DFT results

W4SbAs2Se8 (P-1) | r²SCAN+D4 | magnetic moment: 0.00 μB per formula unit
Ca3Fe2MnO8 (P21) | r2SCAN meta-GGA | net moment per formula unit: 0.00 μB
CaMo2O7 (P-1) | r2SCAN meta-GGA | net magnetic moment: 0.00 μB/formula unit
NiLiC2O6 (R-3) | rMS-RPBEl (remark: another spin order may be lower) | total spin moment: 1.0 μB per formula unit
Fe2LaP2 (I4/mmm) | r2SCAN meta-GGA | magnetic moment per formula unit: 0.00 μB
NiTeO4 (P-42_1m) | r²SCAN+U | total magnetic moment: 0.00 μB/formula unit
Cu5Ni4 (I4/mmm) | GGA-PBEsol (remark: other calculations of this phase find no net moment) | magnetic moment per formula unit: 0.51 μB
TiSTe (P-6m2) | PBE+D3(BJ) | magnetic moment: 0.12 μB/formula unit
nickel chromite (Fd-3m) | LAK | magnetic moment: 4.00 μB/formula unit
Al4Ir7CoMn4 (P-43m) | r2SCAN meta-GGA (remark: another spin order may be lower) | net magnetic moment per f.u.: 16.27 Bohr magnetons
PtGe5As2 (P-1) | r²SCAN+rVV10 | magnetic moment per formula unit: 0.00 μB
Sn2CoLi4S7 (C2) | ωB97X (remark: another spin order may be lower) | total magnetization: 3.00 μB per formula unit
Li3AlSb2 (Cmce) | r²SCAN+rVV10 | net magnetic moment per f.u.: 0.00 Bohr magnetons
Na2B3N3Se (P321) | r²SCAN+rVV10 | magnetic moment: 0.00 μB per formula unit
NaLa5Te8 (I-4) | GGA-PBEsol | total magnetic moment: 0.00 μB/formula unit
NiPtCo2 (Pmmm) | SOGGA (remark: another spin order may be lower) | magnetic moment per formula unit: 4.54 μB
Ni2PdPt (Cmmm) | r2SCAN meta-GGA | total magnetic moment per formula unit: 2.46 μB
TiCoLiO4 (Imma) | r²SCAN+rVV10 | net magnetic moment per f.u.: 0.00 Bohr magnetons
HoVB4 (Cmmm) | r2SCAN meta-GGA (remark: 4f moments left out) | magnetic moment: 0.00 μB/formula unit
Zr4SnB2N2 (P63mc) | r2SCAN meta-GGA | total magnetization: 0.00 μB per formula unit
columbite-type nickel niobate | r2SCAN meta-GGA | net moment per formula unit: 2.00 μB
CaSrSb (I4/mmm) | r²SCAN+rVV10 | total spin moment: 0.00 μB per formula unit
TlLa3O (Pm-3m) | r²SCAN+rVV10 | net magnetic moment per f.u.: 0.00 Bohr magnetons
zinc cyanamide (P4_2/mmc) | HSE06 hybrid DFT | net moment: 0.00 μB/formula unit